Crystal, Theory, Remark, Result
"cubic Ge(110) on a tetragonal Ga2AsP(112) [zincblende (110)] substrate, lattice match 2", r2SCAN+rVV10, -, ideal work of adhesion 2.20 J/m²; shortest interatomic distance across the interface 2.36 angstrom
cubic PbTe(100) on a pyrochlore Gd2Ti2O7(100) substrate, r2SCAN+rVV10, -, ideal work of separation (W_sep) 0.442 J/m²; shortest interatomic distance across the interface 2.29 angstrom; dipole potential step across the interface 0.140 eV
Ru(0001) on TiO2-ended BaTiO3(001) (cubic perovskite structure), r2SCAN+rVV10, this method failed a lab check: a work of adhesion's change between two substrates, separation work 2.21 J/m²; metal–substrate work of adhesion W_a (not exceeding 2σ_metal) 2.21 J/m²; wetting angle 108 °
Fdd2 Ba3P4(110) on I4/mcm TlSe(211), r2SCAN+rVV10, -, ideal work of separation (W_sep) 0.890 J/m²; shortest interatomic distance across the interface 2.25 angstrom; dipole potential step across the interface -1.56 eV